DFT results

monoclinic Sr3OI3Cl in #11; r2SCAN+rVV10; unit cell volume: 533.1 Å³; number of formula units Z: 2
tetragonal Nb4W in #87; HSE12; unit cell volume: 173.6 Å³; number of formula units Z: 2; volume per atom: 17.36 Å³
monoclinic InGa2Al3N6 in #8; DFT (PBEsol); unit cell volume: 275.5 Å³; number of atoms in the cell: 24
NiAs-type vanadium monosulfide in #194; mBEEF; unit cell volume (4 atoms): 52.54 Å³; volume per atom: 13.13 Å³
tetragonal MgCuAl in #107; HSE12s; unit cell volume: 96.52 Å³; number of formula units Z: 2
rhombohedral InCu3O2 in #166; r2SCAN meta-GGA; unit cell volume (hexagonal axes, 18 atoms): 283.4 Å³; volume per atom: 15.74 Å³
orthorhombic OsPSb in #31; PET-MAD-S 1.6 (machine-learned potential); unit cell volume: 109.5 Å³; number of atoms in the cell: 6; volume per atom: 18.25 Å³
triclinic MgGa2SeSTe2 in #1; r2SCAN+SOC; unit cell volume (7 atoms): 197.7 Å³
orthorhombic Ge2SeS in #26; rVV10; unit cell volume: 189.0 Å³; number of formula units Z: 2
monoclinic Pt2GeP2S in #6; HSE06 hybrid DFT; unit cell volume: 99.54 Å³; number of formula units Z: 1
orthorhombic Y3Pa3Hf2O16 in #21; r2SCAN meta-GGA; unit cell volume: 603.8 Å³; number of atoms in the cell: 48
orthorhombic strontium zirconium oxide in #62; LAK; unit cell volume: 284.2 Å³; number of formula units Z: 4
TaRu5Al4 in P4/mmm; HSEsol; unit cell volume: 134.7 Å³; number of formula units Z: 1
monoclinic Pb3Zr2TiO9 in #6; LDA+U; unit cell volume (15 atoms): 202.3 Å³
rhombohedral CaLuS2 in #166; OFR2; unit cell volume (hexagonal axes): 244.2 Å³; number of atoms in the cell: 12; volume per atom: 20.35 Å³
CaRhFeAs2 in F222; r2SCAN meta-GGA; unit cell volume (20 atoms): 352.9 Å³; volume per atom: 17.65 Å³
rhombohedral TaV2MoO6 in #146; MS1 (remark: doubtful); unit cell volume (hexagonal axes): 335.2 Å³; number of formula units Z: 3
orthorhombic Ti3Os in #71; HSE06 hybrid DFT; unit cell volume: 125.7 Å³; number of formula units Z: 2; volume per atom: 15.71 Å³
trigonal Zr2GeSiO8 in #156; rigid-ion Morse (force field); unit cell volume (12 atoms): 300.5 Å³
tetragonal C29H28O4 in #82; r2SCAN+rVV10; unit cell volume: 1208 Å³; number of atoms in the cell: 122
orthorhombic zinc selenite in #62; r2SCAN+rVV10; unit cell volume (Z = 4): 225.4 Å³
tetragonal ferrous selenide in #129; r2SCAN+rVV10 (remark: not the ground state; doubtful); unit cell volume (Z = 2): 72.53 Å³
MnF3 in P4/mbm; r2SCAN+U; unit cell volume: 111.7 Å³; number of formula units Z: 2
TiAl in Pnma; PET-OMAD-S (machine-learned potential); unit cell volume (Z = 4): 127.0 Å³